DFT results

Calculations on TiSe (space group Pnma) with r2SCAN meta-GGA yield an intraband plasma frequency of 1.47 eV, a v$_{F}$,rms of 2.39 ×10⁵ m/s, a bulk resistivity × electron mean free path of 60.5 ×10⁻¹⁶ Ω m², a minimum plasma energy ħω_p of 1.26 eV, a maximum plasma energy ħω_p of 1.61 eV and a product of bulk resistivity and mean free path (ρ$_{0λ}$) along the optimal axis of 52.4 ×10⁻¹⁶ Ω m².
With HSE06 + SOC, we obtain for hole carriers in anti-CdCl2-type Cs$_{2}$O (space group R$\bar{3}$m) a thermoelectric power (TEP) at 300 K with doping of 1e+18 per cubic centimetre of 704 μV/K, a thermoelectric power (TEP) at 300 K with doping of 1e+19 per cubic centimetre of 506 μV/K, a thermoelectric power (TEP) at 300 K with doping of 1e+20 per cubic centimetre of 312 μV/K and a thermoelectric power (TEP) at 300 K with doping of 1e+21 per cubic centimetre of 144 μV/K.
With r²SCAN+rVV10, we obtain for the NiAs-type LaI(10$\bar{1}$1) surface (outermost layer half a layer of La, subsurface I) a La surface-atom displacement along the outward normal, referenced to the slab center of -0.23 Å.
With r2SCAN meta-GGA, we obtain for Ga₂SSeTe (space group Cm, no. 8) a cell length a of 12.82 Å, a unit cell dimension b of 3.933 Å and a lattice parameter c of 5.788 Å.
With r2SCAN meta-GGA, we obtain for Sr$_{2}$Pt$_{6}$BAs (space group I4mm) an absolute value of the nuclear quadrupole coupling constant of boron of 0.826 MHz, a highest-frequency B NQR line of 0.413 MHz, an electric field gradient V$_{zz}$ at As of -4.22 ×10²¹ V/m², an EFG asymmetry (As) of 0.00, an absolute value of the nuclear quadrupole coupling constant of arsenic of 31.7 MHz and a highest-frequency As NQR line of 15.9 MHz.
With r2SCAN meta-GGA, we obtain for Mn$_{2}$FePt$_{5}$ (space group Cmmm) an intraband plasma frequency of 3.89 eV, a v$_{F}$,rms of 4.52 ×10⁵ m/s, a bulk resistivity × electron mean free path of 16.8 ×10⁻¹⁶ Ω m², a minimum plasma energy ħω_p of 3.56 eV, a maximum plasma energy ħω_p of 4.46 eV and a product of bulk resistivity and mean free path (ρ$_{0λ}$) along the optimal axis of 13.2 ×10⁻¹⁶ Ω m².
With r²SCAN+rVV10, we obtain for the rhombohedral Bi$_{3}$Se$_{4}$(0001)/cubic Ta(110) interface a work per unit area to separate the interface into two free surfaces of 3.33 J/m2, a shortest interfacial contact distance of 2.49 Å and a ΔΦ (Bi$_{3}$Se$_{4}$ relative to Ta) of -0.636 eV.
With r2SCAN meta-GGA, we obtain for Hg6Si2O7 (space group C2/m) a phonon free energy at 50 K of 58 meV per atom, a phonon free energy at 100 K of 53 meV per atom, a phonon free energy at 200 K of 34 meV per atom, a phonon free energy at 298 K of 6 meV per atom, a phonon free energy at 600 K of -115 meV per atom and a phonon free energy at 1000 K of -331 meV per atom.
With r2SCAN meta-GGA, we obtain for filled skutterudite YbFe$_{4}$P$_{12}$ a D(E$_{F}$) of 0.32 per eV per atom.
With r²SCAN+rVV10, we obtain for AgNpH$_{2}$Cl$_{8}$ (space group P$\bar{1}$) an electron effective mass m* of 3.90 mₑ.
With r²SCAN+rVV10 and r²SCAN, we obtain for Cu$_{2}$Ga$_{2}$Te$_{3}$S (space group C2) a highest thickness-shear piezoelectric coupling K² of 0.2 %, a largest effective transverse piezoelectric coefficient of a clamped film of 0.15 C/m2 and a maximum harvesting FOM (e$_{31}$,f)²/(ε_0ε_r) of 0.2 GPa.
With r2SCAN meta-GGA, we obtain for SrAgCrSe$_{3}$ (space group P2$_{1}$/m) a saturation magnetic polarisation J$_{s}$ of 0.26 T.
Calculations on WMo$_{3}$ (space group Fm$\bar{3}$m) with r2SCAN meta-GGA yield a SC gap of 0.026 meV, a λ$_{L}$ of 31 nm, a coherence length ξ of 4900 nm, a γ (with electron-phonon mass enhancement) of 6.4 mJ/(K² mol of formula units), an electronic density of states N(E$_{F}$) for both spin directions of 0.50 per eV per atom and an intraband plasma frequency Ω$_{p}$ of 7.5 eV.
With r²SCAN with HSE06 band edges, we obtain for the $\mathrm{Vac_{O}}$ defect in Ag$_{2}$ScInO$_{4}$ (space group P$\bar{3}$m1) (Wyckoff 2d, x = 1/3, y = 2/3, z = 0.08) (remark: further charges may be stable) a full width at half maximum of the emission band at 300 K for electron capture at charge +2 of 0.38 eV.
Calculations on C$_{7}$H$_{7}$N$_{3}$O$_{2}$S (space group P$\bar{1}$) with r²SCAN+rVV10 yield a ΔE$_{hull}$ of 325 meV per atom, a cohesive energy per atom of 4.78 eV per atom and a density ρ of 1.61 g cm⁻³.
Calculations on GeAs$_{4}$Te$_{7}$ (space group P$\bar{3}$m1) with r²SCAN+rVV10 yield a band gap pressure coefficient of -109 meV/GPa, a theoretical volumetric deformation potential of the energy gap of 3.37 eV, a theoretical V(∂E$_{g}$^dir/∂V) of 3.38 eV and a bulk modulus of 30.9 GPa.
With r2SCAN meta-GGA, we obtain for TlPdGaF$_{6}$ (space group P312) an electron DOS mass m$_{de}$ of 21 mₑ, an effective density of states in the conduction band at 300 K of 2.4e+21 cm⁻³, a ΔE to next CB (same spin) of 0.00 eV, a m$_{h}$* of 7.9 mₑ, a density of states effective mass of holes of 8.6 mₑ and an effective density of states in the valence band at 300 K of 6.3e+20 cm⁻³.
With r²SCAN+U, we obtain for VSF$_{3}$ (space group P2$_{1}$/c) an elastic tensor component C$_{11}$ of 54.8 GPa, an elastic tensor component C$_{12}$ of 40.4 GPa, an elastic tensor component C$_{13}$ of 34.8 GPa, an elastic tensor component C$_{22}$ of 67.6 GPa, an elastic tensor component C$_{23}$ of 25.3 GPa and an elastic tensor component C$_{33}$ of 70.4 GPa.
With r2SCAN meta-GGA, we obtain for the (11$\bar{2}$6) facet of Rb$_{2}$WO$_{3}$(TeO$_{3}$) (space group R3m) (remark: perhaps lowered by a distortion) a specific surface energy of 0.30 J/m2.
Calculations on TeSe2 (space group P1) with r²SCAN+rVV10 and r²SCAN (remark: signs depend on the cell's orientation) yield a piezo constant e31 of -0.14 C/m2, a piezo constant e32 of -0.19 C/m2, a piezo constant e33 of -0.33 C/m2, a piezo constant e34 of -0.09 C/m2, a piezo constant e35 of -0.65 C/m2 and a piezo constant e36 of 0.16 C/m2.
Calculations on AuIn$_{3}$P$_{2}$Se$_{2}$ (space group P$\bar{4}$m2) with r2SCAN meta-GGA yield a density ρ of 5.913 g cm⁻³, an average nearest-neighbor distance ⟨d$_{NN}$⟩ of 2.577 Å, a cell length a of 4.207 Å, a lattice parameter c of 12.08 Å and a ⟨d$_{NN}$⟩ (Au site, 4-fold coordination) of 2.605 Å.
With r²SCAN+rVV10, we obtain for Na$_{2}$H$_{4}$TeO$_{6}$ (space group C2/c) an incompressibility of 44 GPa.
Calculations on the (010) facet of nickelpicromerite (K$_{2}$Ni(SO$_{4}$)$_{2}$·6H$_{2}$O) (outermost layer O, subsurface H, from the bulk band edges) with HSE06 hybrid DFT yield a VBM depth below vacuum of 7.54 eV.
Calculations on SrCaZn$_{3}$ (space group Cmcm) with r2SCAN meta-GGA yield an interband ε$_{2}$ at 0.5 eV of 78, an interband ε$_{2}$ at 0.75 eV of 34, an interband ε$_{2}$ at 1 eV of 22, an interband ε$_{2}$ at 1.25 eV of 21, an interband ε$_{2}$ at 1.5 eV of 16 and an interband ε$_{2}$ at 2 eV of 7.9.